DFT results

formula & space group & method & remark & result \\
\hline
LaLu3Ir4 & P4/mmm & DFT-r2SCAN & - & net magnetic moment 0.00 μB per formula unit \\
vanadium tin oxide VSnO$_{4}$ & Pnc2 & revPBE & another spin order may be lower & magnetic moment 1.00 μB per formula unit \\
CrO$_{6}$PtSb & P4$_{2}$nm & r2SCAN+U & - & net magnetic moment 0.00 μB/formula unit \\
ClCs$_{2}$I$_{5}$U & I4mm & r2SCAN+U & - & net magnetic moment 0.00 μB/formula unit \\
UPt intermetallic & Cmcm & DFT-HSE06 & doubtful: this method may have relaxed the cell to another structure than the given one; other calculations of this phase find no net moment & total magnetic moment 1.33 μB per formula unit \\
elpasolite Rb2NaAlF6 & Fm-3m & DFT-r2SCAN & - & net magnetic moment 0.00 μB per formula unit \\
zirconium molybdenum oxide Zr$_{2}$MoO$_{7}$ & P4/mbm & r2SCAN+rVV10 & - & net moment 0.00 μB/formula unit \\
Hf2Mn6B & Fm-3m & DFT-r2SCAN & another spin order may be lower & net moment per formula unit 14.99 μB \\
MnFe2Ge2 & Pmma & DFT-r2SCAN & - & total spin moment per formula unit 0.00 μB \\
FeCo$_{2}$ intermetallic & C2/m & DFT-HSE06 & - & magnetic moment per formula unit 6.85 μB \\
LiMn2Te3 & Imm2 & DFT-r2SCAN & - & net moment 9.0 μB/formula unit \\
La$_{2}$Ni$_{5}$Cu$_{5}$ intermetallic & Pmmm & DFT-PBE & - & net moment m per formula unit 0.00 μ_B \\
Ta2SiB2 & Pmmn & DFT-r2SCAN & - & magnetic moment per formula unit 0.00 μB \\
F$_{2}$O$_{4}$TaV & P1 & DFT-r2SCAN & - & magnetic moment 0.00 μB per formula unit \\
MnSn$_{2}$ intermetallic & I4/mcm & DFT-PBE & other calculations of this phase find no net moment & total magnetic moment 2.17 μB/formula unit \\
Ag3VO4 & C2/c & DFT-r2SCAN & - & net moment 0.00 μB/formula unit \\